| Crystal | Space group | Method | Result |
|---|---|---|---|
| Ga3PAsSb | Imm2 | DFT (PBEsol) | cell volume V 283.1 Å³; number of atoms in the cell 12 |
| Ag2FeSiS4 | Pmn2_1 | r2SCAN meta-GGA | cell volume V 332.3 Å³; number of atoms in the cell 16 |
| BaAuZn2Sn | I4mm | r2SCAN meta-GGA | cell volume V (10 atoms) 241.2 Å³ |
| Au8Ag3 | C2/m | DFT (PBEsol) | cell volume V (22 atoms) 371.4 Å³; volume per atom 16.88 Å³ |